First-principles data

r²SCAN predicts that CuSr2SF3 (space group P4/nmm) has a unit-cell volume (14 atoms) of 231.1 Å³.